1. strontium iron oxide Sr₂FeO₄ (I4/mmm), double counting: following, kelvin: 600: PBEsol+DMFT at 600 K, paramagnetic DMFT band gap in the paramagnetic phase 0.0 eV, largest long-lived local moment along one axis in paramagnetic DMFT 3.8 μB, largest DMFT instantaneous on-site magnetic moment (z component) 3.91 μB
2. sodium iron oxide Na₂FeO₃ (C2/m), double counting: following, kelvin: 600: PBEsol+DMFT at 600 K, paramagnetic DMFT band gap in the paramagnetic phase 0.8 eV, largest long-lived local moment along one axis in paramagnetic DMFT 3.9 μB, largest DMFT instantaneous on-site magnetic moment (z component) 3.98 μB